Computed values

According to r²SCAN, GaNiZn in P4$_{2}$/mmc has a bulk modulus B of 119 GPa.

According to r²SCAN, Ca$_{2}$CuO$_{8}$P$_{2}$ in P-1 has a bulk modulus B of 69 GPa.

According to r²SCAN, yttrium thiophosphate in I4$_{1}$/acd has a bulk modulus B of 45 GPa.

According to r²SCAN, P$_{3}$SSe$_{2}$Y$_{6}$ in C2/m has a bulk modulus B of 87 GPa.